First-principles data

crystal & symmetry & system & functional & remark & result \\
\hline
TaTiSiC3 & P3m1 & - & PBEsol+DMFT & - & largest lasting moment of a d shell in the paramagnet 0.032 μB; largest instantaneous moment of a d shell 1.460 μB; mass enhancement of the quasiparticles 1.029 \\
CaFeOS & Cmc2_1 & - & PBEsol+DMFT & - & largest lasting moment of a d shell in the paramagnet 3.755 μB; largest instantaneous moment of a d shell 3.790 μB \\
Fe6SnGe & P4/mmm & - & PBEsol+DMFT & - & largest lasting moment of a d shell in the paramagnet 2.003 μB; largest instantaneous moment of a d shell 2.434 μB \\
Nb2Re2S5Te3 & P3m1 & - & PBEsol+DMFT & - & largest lasting moment of a d shell in the paramagnet 0.240 μB; largest instantaneous moment of a d shell 1.695 μB; mass enhancement of the quasiparticles 1.059 \\
Cr2Fe5Pd3 & P2/m & - & PBEsol+DMFT & - & largest lasting moment of a d shell in the paramagnet 2.886 μB; largest instantaneous moment of a d shell 3.392 μB \\
BaTiH4 & R-3m & - & PBEsol+DMFT & doubtful: the cell's symmetry or starting geometry may have kept it from a lower structure & largest lasting moment of a d shell in the paramagnet 0.683 μB; largest instantaneous moment of a d shell 1.781 μB \\
ScMnFeB2 & I-4m2 & chlorine substitutional on boron (Cl_B), 25% Cl doping & PBEsol+DMFT & - & largest lasting moment of a d shell in the paramagnet 1.623 μB; largest instantaneous moment of a d shell 2.402 μB \\
RhCo2Pt2Al5 & P4/mmm & - & PBEsol+DMFT & - & largest lasting moment of a d shell in the paramagnet 0.300 μB; largest instantaneous moment of a d shell 1.349 μB; mass enhancement of the quasiparticles 1.414 \\
PdNi5Te6Se2 & R3m & - & PBEsol+DMFT & - & largest lasting moment of a d shell in the paramagnet 0.121 μB; largest instantaneous moment of a d shell 1.039 μB; mass enhancement of the quasiparticles 1.241 \\
Ru2Rh3Al5 & P4/mmm & - & PBEsol+DMFT & - & largest lasting moment of a d shell in the paramagnet 0.076 μB; largest instantaneous moment of a d shell 1.359 μB; mass enhancement of the quasiparticles 1.117 \\
L11 PtPd & R-3m & - & PBEsol+DMFT & - & largest lasting moment of a d shell in the paramagnet 0.099 μB; largest instantaneous moment of a d shell 0.746 μB; mass enhancement of the quasiparticles 1.087 \\
TbRu2B2 & I4/mmm & - & PBEsol+DMFT & - & largest lasting moment of a d shell in the paramagnet 0.114 μB; largest instantaneous moment of a d shell 1.494 μB; mass enhancement of the quasiparticles 1.103 \\